Computed values

According to r²SCAN, amorphous 58.4ZrO2·29.2HfO2·12.4Y2O3 (remark: a learned potential made the glass) has an ε(0) of 22.376.

At the r²SCAN level, amorphous 73SiO2·27SrO (remark: a learned potential made the glass) shows an ε(0) of 6.74.

According to r²SCAN, amorphous As23Sb20Se57 (remark: a learned potential made the glass) has an ε(0) of 16.409.

According to r²SCAN, amorphous Hf57Si24Zr13Al6 oxide (remark: a learned potential made the glass) has an ε(0) of 13.837.

At the r²SCAN level, amorphous Si54P29Ba17 oxide (remark: a learned potential made the glass) shows an ε(0) of 5.831.

According to r²SCAN, amorphous 57.6ZrO2·22HfO2·15.7TiO2·4.7La2O3 (remark: a learned potential made the glass) has an ε(0) of 21.894.

At the r²SCAN level, amorphous Si79Al21 oxynitride with 60% N (remark: a learned potential made the glass) shows an ε(0) of 7.47.

According to r²SCAN, amorphous 50SnO2·14.7Ga2O3·13.5In2O3·21.8MgO (remark: a learned potential made the glass) has an ε(0) of 14.8.

According to r²SCAN, amorphous 29Y2O3·23.7B2O3·47.3SiO2 (remark: a learned potential made the glass) has an ε(0) of 8.78.

At the r²SCAN level, amorphous Si22B37N25H16 (at.%, 2.419 g/cc) (remark: a learned potential made the glass) shows an ε(0) of 10.526.

At the r²SCAN level, amorphous Hf55Ba39La6 oxide (remark: a learned potential made the glass) shows an ε(0) of 15.485.

At the r²SCAN level, amorphous Hf56Sc25Si11Al8 oxide (remark: a learned potential made the glass) shows an ε(0) of 16.926.

According to r²SCAN, amorphous (SnO2)0.883(In2O3)0.117 (remark: a learned potential made the glass) has an ε(0) of 15.498.

According to r²SCAN, amorphous InGaZnO4 (remark: a learned potential made the glass) has a low-frequency dielectric constant of 12.78 and an ε∞ of 4.14.

At the r²SCAN level, amorphous (Ga2O3)0.385(In2O3)0.254(ZnO)0.361 (remark: a learned potential made the glass) shows an ε(0) of 13.115.

At the r²SCAN level, amorphous 83.8ZnO·11.5MgO·4.7Ga2O3 (remark: a learned potential made the glass) shows an ε(0) of 11.5.